Calculated properties

Q: What does r2SCAN+rVV10 give for Hf2Ir2SnTe [P-4m2]?
A: The unit-cell volume (6 atoms) is 124.4 Å³.

Q: What does LDA+U give for Lu2O2Cl5 [Cmmm, No. 65]?
A: The unit-cell volume is 405.7 Å³, the number of atoms in the cell is 18 and the volume per atom is 22.54 Å³.

Q: What does r²SCAN give for NaZnInTe3 [Cc, No. 9]?
A: The unit cell volume (24 atoms) is 830.9 Å³.

Task: estimate the r²SCAN result for MgNiGa4 [Cmcm, No. 63].
Answer: volume of the unit cell 385.0 Å³, number of atoms in the cell 24 and volume per atom 16.04 Å³

Task: estimate the PBEsol0 result for In2GaBSb4 [I-42m, No. 121].
Answer: volume of the conventional unit cell 441.7 Å³, number of formula units Z 2 and volume per atom 27.60 Å³

Q: What does WC give for Na2ZnSnSe4 [I-42m, No. 121]?
A: The unit cell volume is 372.2 Å³ and the number of atoms in the cell is 16.

Task: estimate the r2SCAN+rVV10 result for MnSbSe3 [Pnma, No. 62].
Answer: volume of the unit cell 476.6 Å³ and number of atoms in the cell 20

Task: estimate the r2SCAN+rVV10 result for HgS [I41/acd, No. 142].
Answer: unit cell volume (Z = 16) 745.0 Å³ and volume per atom 23.28 Å³

Task: estimate the MACE-MPA-0 (machine-learned potential) result for ZrV2N3 [I4/mmm, No. 139].
Answer: conventional cell volume (12 atoms) 122.8 Å³

Q: What does PBEsol give for Fr2NaInF6 [Fm-3m]?
A: The volume of the conventional unit cell is 726.5 Å³ and the number of atoms in the cell is 40.

Q: What does PBE give for CrMoN2 [R-3m, No. 166] (remark: not the ground state)?
A: The cell volume V (hexagonal axes, Z = 3) is 115.0 Å³.

Q: What does r²SCAN give for SrNiAl2 [Cmcm, No. 63]?
A: The volume of the conventional unit cell is 333.6 Å³, the number of formula units Z is 4 and the volume per atom is 20.85 Å³.